Computed values

We ran r²SCAN+rVV10 on a randomly mixed alloy of In0.108Al0.892P in F-43m, No. 216 and found that its V/N is 21 A^3/atom.